Computed values

* In6Se7 in P21/m, Br on Se's site, site 2e at 0.83 0.25 0.97, in the growth that favours it most: r2SCAN+rVV10 with HSE06 band edges (remark: further charges may be stable) E_form at the VBM (q = +1) 0.06 eV, E_form at the VBM (q = 0) 0.36 eV
* Sc8Te3S in I4mm: PET-MAD-S 1.6 (machine-learned potential) (remark: doubtful: the cell and its end members may not have kept one structure) energy of mixing ΔE_mix (reference states: Sc2S and Sc2Te, both in space group P4/nmm) 38.89 meV/atom